{"formula": "NbK₃S₄", "sg": "I4̄3m, cubic", "xc": "PBEsol", "frequency of the lowest Γ-point optical mode (negative values denote imaginary frequencies) [1/cm]": 53.77, "average high-frequency dielectric constant": 4.114, "orientationally averaged refractive index in the long-wavelength limit": 2.028, "extraordinary minus ordinary refractive index": 0.000}